With DFT (LDA), we obtain for cubic perovskite SrNbO3 (Pm-3m) a cell volume V of 63.66 Å³ and a number of formula units Z of 1.

With DFT-PBEsol, we obtain for RbAu (P-6m2) a volume of the unit cell (Z = 1) of 79.83 Å³.